r2SCAN predicts that apatite-type Sr$_5$(AsO$_4$)$_3$F has a constant-volume heat capacity (Cv, 50 K) of 99 J/(mol K), a constant-volume heat capacity (Cv, 100 K) of 220 J/(mol K), a constant-volume heat capacity (Cv, 200 K) of 344 J/(mol K), a constant-volume heat capacity (Cv, 298 K) of 407 J/(mol K), a constant-volume heat capacity (Cv, 600 K) of 483 J/(mol K) and a constant-volume heat capacity (Cv, 1000 K) of 508 J/(mol K). r2SCAN gives Ca$_3$(SeO$_4$)(TeO$_3$)$_2$ [#4] a constant-volume heat capacity (Cv, 50 K) of 70 J/(mol K), a constant-volume heat capacity (Cv, 100 K) of 157 J/(mol K), a constant-volume heat capacity (Cv, 200 K) of 256 J/(mol K), a constant-volume heat capacity (Cv, 298 K) of 309 J/(mol K), a constant-volume heat capacity (Cv, 600 K) of 368 J/(mol K) and a constant-volume heat capacity (Cv, 1000 K) of 387 J/(mol K).